Simulation summary

Within r²SCAN, harmonic, at constant volume, Mg3GaN (space group No. 221) is found to have a harmonic heat capacity at 298 K by r2SCAN of 107.5 J/(mol K).

P2O5 (space group C2) was studied in r²SCAN+rVV10, harmonic, at constant volume, where its harmonic heat capacity at 298 K by r2SCAN equals 104.3 J/(mol K). Measurements on P2O5 (phase not stated) find a heat capacity of 24.1 cal/(mol K) (293 K).

Within r²SCAN, harmonic, at constant volume, alpha-lithium alanate (LiAlH4) is found to have a harmonic heat capacity at 298 K by r2SCAN of 76.8 J/(mol K). Experiment gives it a heat capacity of 86 J/(mol K) (298 K).

NbCuSi (space group No. 62) (element: Cu) was studied in r²SCAN, harmonic, at constant volume, where its harmonic heat capacity at 298 K by r2SCAN equals 66.0 J/(mol K).

Tilden's reagent (NOCl) (space group No. 14) was studied in r²SCAN+rVV10, harmonic, at constant volume, where its harmonic heat capacity at 298 K by r2SCAN equals 60.9 J/(mol K).

Nb7B4C4 (space group Immm) was studied in r²SCAN, harmonic, at constant volume, where its harmonic heat capacity at 298 K by r2SCAN equals 266 J/(mol K).

Within r²SCAN+rVV10, harmonic, at constant volume, elemental bismuth (Bi) (space group No. 220) is found to have a harmonic heat capacity at 298 K by r2SCAN of 24.8 J/(mol K). Measurements on Bi (rhombohedral, R-3m) find a heat capacity of 25.5 J/(mol K) (298 K).

Within r²SCAN, harmonic, at constant volume, Zn2Co3IrS8 (space group No. 215) is found to have a harmonic heat capacity at 298 K by r2SCAN of 301 J/(mol K).

Within r²SCAN, harmonic, at constant volume, rubidium hexaboride (RbB6) (space group No. 221) is found to have a harmonic heat capacity at 298 K by r2SCAN of 102.9 J/(mol K).

Tl2Cd2TeO6 (space group No. 12) was studied in r²SCAN, harmonic, at constant volume, where its harmonic heat capacity at 298 K by r2SCAN equals 229 J/(mol K).

PrPt8P2 (space group C2/m) was studied in r²SCAN, harmonic, at constant volume, where its harmonic heat capacity at 298 K by r2SCAN equals 258 J/(mol K).

Si7N8 (space group Imm2) was studied in r²SCAN, harmonic, at constant volume, where its harmonic heat capacity at 298 K by r2SCAN equals 210 J/(mol K).

In2SnO5 (space group I41/amd) was studied in r²SCAN, harmonic, at constant volume, where its harmonic heat capacity at 298 K by r2SCAN equals 156.8 J/(mol K).

Cu2SiTe2Se (space group No. 36) was studied in r²SCAN, harmonic, at constant volume, where its harmonic heat capacity at 298 K by r2SCAN equals 141.0 J/(mol K).

Within r²SCAN, harmonic, at constant volume, Sc2RuSi2 (space group No. 12) is found to have a harmonic heat capacity at 298 K by r2SCAN of 110.5 J/(mol K).

Within r²SCAN, harmonic, at constant volume, Ti2Pt15Sn3 (space group No. 166) is found to have a harmonic heat capacity at 298 K by r2SCAN of 484 J/(mol K).

Sr3Zn3Al (space group Cmcm) was studied in r²SCAN, harmonic, at constant volume, where its harmonic heat capacity at 298 K by r2SCAN equals 170.1 J/(mol K).

Within r²SCAN+rVV10, harmonic, at constant volume, Nb3Te2 (space group No. 139) is found to have a harmonic heat capacity at 298 K by r2SCAN of 119.0 J/(mol K).

Within r²SCAN, harmonic, at constant volume, Ni2ZnSi2 (space group No. 164) is found to have a harmonic heat capacity at 298 K by r2SCAN of 111.0 J/(mol K).

PaOs2 (space group No. 20) was studied in r²SCAN, harmonic, at constant volume, where its harmonic heat capacity at 298 K by r2SCAN equals 72.9 J/(mol K).

Within r²SCAN, harmonic, at constant volume, InAl2N3 (space group No. 36) is found to have a harmonic heat capacity at 298 K by r2SCAN of 98.4 J/(mol K).

Within r²SCAN, harmonic, at constant volume, InGa2AlO6 (space group No. 33) is found to have a harmonic heat capacity at 298 K by r2SCAN of 181 J/(mol K).

Within r²SCAN, harmonic, at constant volume, In4C4PH12ClF12 (space group No. 216) is found to have a harmonic heat capacity at 298 K by r2SCAN of 517 J/(mol K).

Hf6C (space group P-31m) was studied in r²SCAN, harmonic, at constant volume, where its harmonic heat capacity at 298 K by r2SCAN equals 160.3 J/(mol K).

bcc elemental iron (Fe) was studied in r²SCAN, harmonic, at constant volume, where its harmonic heat capacity at 298 K by r2SCAN equals 22.7 J/(mol K). Measurements on it find a heat capacity of 25.2 J/(mol K) (at STP).

Si28C3N (space group I-43m) (element: N) was studied in r²SCAN, harmonic, at constant volume, where its harmonic heat capacity at 298 K by r2SCAN equals 608 J/(mol K).

Within r²SCAN, harmonic, at constant volume, TiPt5Si (space group No. 123) is found to have a harmonic heat capacity at 298 K by r2SCAN of 163.8 J/(mol K).

Ta3Ru2 (space group No. 166) was studied in r²SCAN, harmonic, at constant volume, where its harmonic heat capacity at 298 K by r2SCAN equals 119.5 J/(mol K).

Sc2OSe2 (space group No. 12) was studied in r²SCAN+rVV10, harmonic, at constant volume, where its harmonic heat capacity at 298 K by r2SCAN equals 110.5 J/(mol K).

Within r²SCAN, harmonic, at constant volume, Ba2Mg3F10 (space group No. 12) is found to have a harmonic heat capacity at 298 K by r2SCAN of 318 J/(mol K).

Within r²SCAN, harmonic, at constant volume, CaC2-type barium dioxide (BaO2) is found to have a harmonic heat capacity at 298 K by r2SCAN of 64.5 J/(mol K). When it is measured, the heat capacity is 66.9 J/(mol K) (298 K).

Within r²SCAN, harmonic, at constant volume, Ti3TaN4 (space group No. 221) is found to have a harmonic heat capacity at 298 K by r2SCAN of 151.2 J/(mol K).